Computed values

| Crystal | Symmetry | Method | Constant-volume heat capacity (Cv, 50 K) [J/(mol K)] | Constant-volume heat capacity (Cv, 100 K) [J/(mol K)] | Constant-volume heat capacity (Cv, 200 K) [J/(mol K)] | Constant-volume heat capacity (Cv, 298 K) [J/(mol K)] | Constant-volume heat capacity (Cv, 600 K) [J/(mol K)] | Constant-volume heat capacity (Cv, 1000 K) [J/(mol K)] |
|---|---|---|---|---|---|---|---|---|
| Na2CoSe2 | Ibam | r2SCAN | 47.0 | 89.5 | 113.5 | 119.5 | 123.5 | 124.0 |
| Y5Mo2O12 | Pmn21 | r²SCAN+U | 46 | 144 | 294 | 370 | 443 | 462 |
| BaCoN3 | C2/m | r2SCAN | 30.0 | 54.0 | 80.0 | 94.5 | 111.5 | 118.5 |
| K6MgBr8 | Fm-3m | r²SCAN+rVV10 | 195 | 306 | 354 | 364 | 372 | 374 |
| Y2Zn17 | R-3m | r2SCAN | 165 | 338 | 431 | 454 | 469 | 471 |
| Ca3Si2P4 | P21/c | r2SCAN | 32.4 | 100.8 | 171.0 | 196.2 | 216.9 | 221.4 |
| TlCuZrS3 | Cmcm | r2SCAN | 51.0 | 91.2 | 127.8 | 139.2 | 147.0 | 148.8 |
| TiCr5Ga2 | P-4m2 | r2SCAN | 35.2 | 112.0 | 169.6 | 185.6 | 196.0 | 198.4 |
| AgCu2AsTe4 | I-42m | r²SCAN+rVV10 | 92.0 | 152.8 | 185.6 | 192.8 | 197.6 | 199.2 |
| MgZnV4O10 | Amm2 | r²SCAN+U | 40 | 114 | 227 | 291 | 363 | 384 |
| La5GaSe8 | I-4 | r²SCAN+rVV10 | 160 | 276 | 328 | 339 | 347 | 349 |
| Cu3WO6 | Pa-3 | r2SCAN | 37 | 86 | 155 | 192 | 231 | 242 |
| CuNiO2 | C2/m | r²SCAN+U | 9.2 | 31.6 | 64.4 | 80.0 | 94.0 | 97.6 |
| SrMnTeO6 | P312 | r²SCAN+U | 24.3 | 63.0 | 124.2 | 162.9 | 205.2 | 216.9 |
| B19 MoRh | Pmma | r2SCAN | 10.0 | 30.2 | 43.6 | 46.8 | 49.2 | 49.6 |
| BaSrAuSb | F-43m | r²SCAN+rVV10 | 67.6 | 89.2 | 96.8 | 98.4 | 99.6 | 99.6 |